crystal, symmetry, theory, remark, result
monoclinic Ti₆CoPd₅, "C2/m, No. 12", DFT-r2SCAN, -, volume of the unit cell 365.0 Å³; number of formula units Z 2
orthorhombic MoOS, "Cmmm, No. 65", MACE-MPA-0 (machine-learned potential), doubtful: it relaxed to a cell whose proportions differ from the given one's by over 8%, cell volume 198.3 Å³; number of atoms in the cell 12
orthorhombic Cu₄Bi₄Hf₂O₈Se₃S, "Amm2, No. 38", DFT-r2SCAN, -, cell volume 663.7 Å³; number of formula units Z 2
orthorhombic BeSiN2, Pna21, r2SCAN+rVV10, -, volume of the conventional unit cell 132.8 Å³; number of formula units Z 4
trigonal WMoN₂, "P3m1, No. 156", AM05, -, conventional cell volume 46.31 Å³; number of atoms in the cell 4
cubic Ac₂ZnGeO₆, "Fm-3m, No. 225", DFT-r2SCAN, -, unit cell volume 494.4 Å³; number of formula units Z 4
cubic divanadium carbide (V₂C), "Fd-3m, No. 227", DFT (LDA), -, unit cell volume (Z = 16) 502.6 Å³
cubic silver iodide (AgI), "Fm-3m, No. 225", PET-OMAD-S (machine-learned potential), -, cell volume V 214.5 Å³; number of atoms in the cell 8; volume per atom 26.82 Å³
Rh3Cu2Sb, P-62m, r2SCAN+rVV10, -, volume of the unit cell (Z = 1) 83.52 Å³
orthorhombic Y₄Ag₃AuTe₂, "Imm2, No. 44", MACE-MPA-0 (machine-learned potential), -, volume of the unit cell (Z = 2) 538.9 Å³
rhombohedral Ba₄MgSe₅, "R-3m, No. 166", DFT-PBEsol, -, "cell volume V (hexagonal axes, Z = 3) 953.5 Å³; volume per atom 31.78 Å³"
hexagonal Ba₃SrNb₂O₉, "P6₃/mmc, No. 194", DFT-PBE, -, unit cell volume (Z = 2) 510.5 Å³; volume per atom 17.02 Å³
orthorhombic LiAuS, "Fddd, No. 70", HSE06+D3, -, volume of the unit cell (Z = 16) 848.2 Å³
monoclinic Co₂Ni₃, "C2/m, No. 12", MEAM (force field), -, cell volume (Z = 2) 110.1 Å³; volume per atom 11.01 Å³
cubic W₃Co₂₀B₆, "Fm-3m, No. 225", DFT-r2SCAN, -, cell volume V (116 atoms) 1137 Å³
Sc3GaBAl3N8, Pm, DFT-r2SCAN, -, unit cell volume (16 atoms) 184.4 Å³
cubic Nb₄C₃N, "Pm-3m, No. 221", MACE-MPA-0 (machine-learned potential), -, cell volume V 90.00 Å³; number of atoms in the cell 8
monoclinic PbCdSn₂Te₄, "C2/m, No. 12", DFT-r2SCAN, -, unit-cell volume 511.3 Å³; number of atoms in the cell 16
orthorhombic Cs₂InBi, "Ibca, No. 73", DFT-r2SCAN, -, cell volume 3121 Å³; number of formula units Z 16
tetragonal RbKMg₂As₂, "P4mm, No. 99", DFT-r2SCAN, -, cell volume V (6 atoms) 166.8 Å³; volume per atom 27.80 Å³
tetragonal MgZr₂ScRu₂, "I4mm, No. 107", DFT-r2SCAN, -, unit cell volume 451.5 Å³; number of atoms in the cell 24
monoclinic VZnC, "P2₁/m, No. 11", DFT-r2SCAN, -, unit cell volume 851.0 Å³; number of formula units Z 26
rhombohedral MgZnSSe, "R3m, No. 160", DFT (LDA), -, "cell volume V (hexagonal axes, 12 atoms) 210.9 Å³"
AlB3N4, Imm2, rVV10, -, unit cell volume (16 atoms) 165.0 Å³; volume per atom 10.31 Å³
orthorhombic TiPtSi, "Pnma, No. 62", DFT-r2SCAN, -, unit cell volume (Z = 4) 177.0 Å³; volume per atom 14.75 Å³
trigonal Ti₄Al₂CO, "P-3m1, No. 164", DFT-HSE06, -, cell volume 105.7 Å³; number of formula units Z 1; volume per atom 13.21 Å³
tetragonal SiGe₉, "I-4m2, No. 119", vdW-DF-cx, -, conventional cell volume (20 atoms) 463.9 Å³; volume per atom 23.19 Å³
Ba2SnTeS2, Cm, r2SCAN+rVV10, -, unit-cell volume 406.9 Å³; number of atoms in the cell 12; volume per atom 33.91 Å³
tetragonal BaNd₂ZnO₅, "I4/mcm, No. 140", HSE06+D3, -, unit-cell volume (Z = 4) 511.9 Å³
Ti3NiIr2GaAl2, Amm2, DFT-r2SCAN, -, conventional cell volume 263.5 Å³; number of formula units Z 2
monoclinic Sn₂CdHgS₄, "P2/m, No. 10", DFT-PBEsol, -, cell volume 194.9 Å³; number of formula units Z 1; volume per atom 24.37 Å³
orthorhombic AlGa₃AsSb₃, "Pmm2, No. 25", PET-OMAD-S (machine-learned potential), -, unit cell volume 216.4 Å³; number of formula units Z 1